First-principles data

C24H30F8N2O6 (P-1)
functional: r²SCAN+rVV10
cell volume V: 634.9 Å³
number of atoms in the cell: 70

NiRhAl2 (R3m)
functional: LDA
cell volume V (hexagonal axes, 12 atoms): 158.4 Å³
volume per atom: 13.20 Å³

Mo2RhIr (Pmmm)
functional: r²SCAN
cell volume V (4 atoms): 58.76 Å³
volume per atom: 14.69 Å³

Al4CS2O2 (Cmc2_1)
functional: r²SCAN+rVV10
cell volume V: 583.4 Å³
number of formula units Z: 4
volume per atom: 16.20 Å³

Sn7Ge3PbSi (P3m1)
functional: r²SCAN
cell volume V (12 atoms): 374.3 Å³
volume per atom: 31.19 Å³

CeZr2O6 (Pca21)
functional: r²SCAN
cell volume V: 437.8 Å³
number of atoms in the cell: 36

MnFe3N (R-3m)
functional: MACE-MPA-0 (machine-learned potential)
cell volume V (hexagonal axes): 160.8 Å³
number of atoms in the cell: 15

InSb3Se2Te4 (Cm)
functional: PET-OMat-S+D3(BJ) (machine-learned potential)
cell volume V (Z = 2): 589.8 Å³

Cs8(SH)4(SeH)3F (Pm)
functional: r²SCAN+rVV10
cell volume V (Z = 1): 628.6 Å³

CaTi2Se5 (C2)
functional: GGA-PBEsol
cell volume V: 1134 Å³
number of formula units Z: 6
volume per atom: 23.63 Å³

Ga2BP3 (Imm2)
functional: r²SCAN
cell volume V: 204.7 Å³
number of atoms in the cell: 12

MgBeSi2AsP3 (P1)
functional: GGA-PBEsol
cell volume V: 153.8 Å³
number of atoms in the cell: 8

Ir2GaB2 (I4/mmm)
functional: r²SCAN
cell volume V: 114.3 Å³
number of atoms in the cell: 10
volume per atom: 11.43 Å³

SrPbCl4 (R-3m)
functional: PET-MAD-S 1.6 (machine-learned potential)
cell volume V (hexagonal axes, Z = 3): 514.6 Å³

InN (F-43m)
functional: r²SCAN+rVV10
cell volume V: 123.8 Å³
number of atoms in the cell: 8
volume per atom: 15.48 Å³

La7Pt2Au2 (Imm2)
functional: r²SCAN
cell volume V (Z = 2): 673.6 Å³

BaAcScHfO6 (P1)
functional: r²SCAN
cell volume V (10 atoms): 142.2 Å³
volume per atom: 14.22 Å³

NaCd2InS4 (I-42m)
functional: GGA-PBEsol
cell volume V (Z = 2): 408.9 Å³
volume per atom: 25.56 Å³

Cs8Zr4Ti10TaSiAsO35 (P1)
functional: r²SCAN
cell volume V: 1071 Å³
number of atoms in the cell: 60
volume per atom: 17.85 Å³

CaMg2Sb2 (P-3m1)
functional: HSE
cell volume V: 142.2 Å³
number of atoms in the cell: 5

Mg2ScSn (P4/mmm)
functional: LDA
cell volume V (Z = 1): 81.92 Å³

NbWO4 (P-3m1)
functional: rev-vdW-DF2
cell volume V (12 atoms): 143.2 Å³

Rb2TlPO4 (Imm2)
functional: GGA-PBEsol
cell volume V (Z = 2): 298.9 Å³

NaClF2 (P63/mmc)
functional: GAM
cell volume V (8 atoms): 140.3 Å³
volume per atom: 17.53 Å³